{"formula": "C14H11CrNO2", "sg": "No. 2", "xc": "r2SCAN+rVV10 shifted to the HSE06 gap", "refractive index (589 nm, 3° from c)": 1.91, "RI at 589 nm (along b)": 2.14, "refractive index along a* (λ = 589 nm)": 2.29}
{"formula": "NaAlOS", "sg": "No. 26", "xc": "r2SCAN shifted to the HSE06 gap", "refractive index along the a axis at 589 nm": 1.90, "RI at 589 nm (along b)": 1.80, "nc(589 nm)": 1.76}